Calculated properties

Within r2SCAN+U, PuCoAgCl6 (No. 163) is found to have a mean Bader atomic volume of silver of 20.3 Å³, a mean Bader atomic volume of cobalt of 10.7 Å³, a mean Bader atomic volume of plutonium of 20.6 Å³ and a mean Bader atomic volume of chlorine of 29.2 Å³.
Ga2Pd8Te (No. 12) was studied in r2SCAN meta-GGA, where its mean Bader atomic volume of palladium equals 16.5 Å³, its mean Bader atomic volume of gallium equals 11.1 Å³ and its mean Bader atomic volume of tellurium equals 19.4 Å³.
Within r2SCAN meta-GGA, CaMg2Cu3 (P63/mmc) is found to have a mean Bader atomic volume of calcium of 13.8 Å³, a mean Bader atomic volume of magnesium of 7.4 Å³ and a mean Bader atomic volume of copper of 26.4 Å³.
Within r2SCAN meta-GGA, Na3TbEr2S6 (C2/m) is found to have a mean Bader atomic volume of sodium of 9.3 Å³, a mean Bader atomic volume of terbium of 15.9 Å³, a mean Bader atomic volume of erbium of 14.7 Å³ and a mean Bader atomic volume of sulfur of 32.5 Å³.
Within r2SCAN meta-GGA, Ga2Ru3Ge (No. 65) is found to have a mean Bader atomic volume of ruthenium of 15.8 Å³, a mean Bader atomic volume of gallium of 10.8 Å³ and a mean Bader atomic volume of germanium of 11.9 Å³.
Au4RbCs3 (No. 47) was studied in r2SCAN meta-GGA, where its mean Bader atomic volume of cesium equals 35.5 Å³, its mean Bader atomic volume of rubidium equals 28.2 Å³ and its mean Bader atomic volume of gold equals 42.1 Å³.
NbPd6Pt2 (C2/m) was studied in r2SCAN meta-GGA, where its mean Bader atomic volume of niobium equals 11.9 Å³, its mean Bader atomic volume of palladium equals 15.0 Å³ and its mean Bader atomic volume of platinum equals 17.3 Å³.
Ir3Ni5 (No. 123) was studied in r2SCAN meta-GGA, where its mean Bader atomic volume of nickel equals 10.8 Å³ and its mean Bader atomic volume of iridium equals 14.3 Å³.